Be8HfTa3 (#69) was studied in HSE, where its density of states N(E) averaged over approximately EF ± 0.4 eV equals 0.265 states/eV per atom. Within HSEsol, Cr substituting for Mo in MoNiP (Pnma) (1 in 8) is found to have a density of states N(E) averaged over approximately EF ± 0.4 eV of 0.410 states/eV per atom, a near-EF spin polarization of 8.64 %, a net μ_spin per cell of 5.445 μB and a largest on-site spin moment of 3.352 μB. Within TPSS, a neutral Xe interstitial in Ti3TaC2 (R-3m) (24-atom cell) is found to have a density of states N(E) averaged over approximately EF ± 0.4 eV of 0.597 states/eV per atom. A substitutional ruthenium impurity at the iron site (next to 6 Fe and 2 Mn) in MnFe4Co2 (#42) (doped with 25% ruthenium) was studied in r²SCAN (remark: doubtful: it relaxed to a cell whose proportions differ from the given one's by over 8%), where its density of states N(E) averaged over approximately EF ± 0.4 eV equals 0.748 states/eV per atom, its near-EF spin polarization equals -13.46 %, its net μ_spin per cell equals 15.78 μB and its largest on-site spin moment equals 3.319 μB. A substitutional manganese impurity at the copper site in YCuBC (#129) (1 of 8 replaced) was studied in r²SCAN+rVV10, where its density of states N(E) averaged over approximately EF ± 0.4 eV equals 0.268 states/eV per atom. Within rVV10, W4Te7S (#6) is found to have a density of states N(E) averaged over approximately EF ± 0.4 eV of 0.293 states/eV per atom and a mixing energy relative to WTe2 and WS2 in the Pmn21 structure of 35.55 meV atom⁻¹. A substitutional lead impurity at the gallium site in Ti3GaC (#166) (1 of 7 replaced) was studied in GGA-PBEsol, where its density of states N(E) averaged over approximately EF ± 0.4 eV equals 0.691 states/eV per atom. GaAl6N3As4 (R3m) was studied in r²SCAN, where its density of states N(E) averaged over approximately EF ± 0.4 eV equals 0.066 states/eV per atom. Y2PTe (R-3m) was studied in DFT-LDA, where its density of states N(E) averaged over approximately EF ± 0.4 eV equals 0.363 states/eV per atom. A neutral B vacancy in Ti2TaB6 (P-31m) (27-atom cell) was studied in r²SCAN, where its density of states N(E) averaged over approximately EF ± 0.4 eV equals 0.150 states/eV per atom. cobalt(II) sulfide (CoS) (#216) was studied in DFT-LDA, where its density of states N(E) averaged over approximately EF ± 0.4 eV equals 0.991 states/eV per atom and its max. Γ phonon freq. (computed cell) equals 432.3 cm-1. Within r²SCAN, MoW5Ir4Ni2 (Cm) (-2.4% biaxial strain in the (001) plane) is found to have a density of states N(E) averaged over approximately EF ± 0.4 eV of 0.680 states/eV per atom and a direction-averaged in-plane stress σip (positive for tension) of -12.14 GPa. Within DFT-LDA, SrAuP (#119) is found to have a density of states N(E) averaged over approximately EF ± 0.4 eV of 0.247 states/eV per atom. A substitutional tungsten impurity at the niobium site in NbMo5 (#12) (1 of 6 replaced) was studied in TM, where its density of states N(E) averaged over approximately EF ± 0.4 eV equals 0.567 states/eV per atom. Within HSE, a substitutional selenium impurity at the phosphorus site in La8As3P3N (#166) (1 of 6 replaced) is found to have a density of states N(E) averaged over approximately EF ± 0.4 eV of 0.504 states/eV per atom. Mn2Ir3Ge (P63/mmc) was studied in r²SCAN (remark: not the ground state), where its density of states N(E) averaged over approximately EF ± 0.4 eV equals 0.631 states/eV per atom, its near-EF spin polarization equals 3.71 %, its arithmetic mean of the Voigt and Reuss shear moduli equals 63.21 GPa, its Hill Young's modulus EH equals 171.8 GPa, its C11 equals 326.5 GPa and its C12 equals 153.0 GPa. Within GGA-PBEsol, PdAuSn8 (P2/c) (2 + 2 superlattice) is found to have a density of states N(E) averaged over approximately EF ± 0.4 eV of 0.390 states/eV per atom. Within GGA-PBEsol, NiAs-type nickel(II) telluride is found to have a density of states N(E) averaged over approximately EF ± 0.4 eV of 0.622 states/eV per atom and a max. Γ phonon freq. (computed cell) of 215.9 cm-1. Within PBEsol+SOC, YCoAl4 (#63) is found to have a density of states N(E) averaged over approximately EF ± 0.4 eV of 0.390 states/eV per atom. A neutral Ca vacancy (next to 12 Ca) in Ca3La5 (P4/mmm) (32-atom cell) was studied in r²SCAN, where its density of states N(E) averaged over approximately EF ± 0.4 eV equals 1.455 states/eV per atom. Ti3MoSi4C8 (#160) was studied in GGA-PBEsol, where its density of states N(E) averaged over approximately EF ± 0.4 eV equals 0.235 states/eV per atom. Within GAM, the neutral iron vacancy (site 3 of 4) in Fe7Co (#166) (32-atom host supercell) is found to have a density of states N(E) averaged over approximately EF ± 0.4 eV of 0.742 states/eV per atom, a near-EF spin polarization of -65.69 %, a net μ_spin per cell of 80.22 μB and a largest on-site spin moment of 2.879 μB. TaNb3Mn2 (#42) was studied in GGA-PBEsol, where its density of states N(E) averaged over approximately EF ± 0.4 eV equals 1.271 states/eV per atom, its near-EF spin polarization equals 0.75 %, its arithmetic mean of the Voigt and Reuss shear moduli equals 35.15 GPa, its Hill Young's modulus EH equals 99.57 GPa, its max. Γ phonon freq. (computed cell) equals 280.8 cm-1 and its largest on-site spin moment equals 0.498 μB. Within WC, Fe5Co3B8 (Cm) (remark: doubtful: the average over energy may be far from the value at the Fermi level itself, and can even change the other way) is found to have a density of states N(E) averaged over approximately EF ± 0.4 eV of 0.688 states/eV per atom.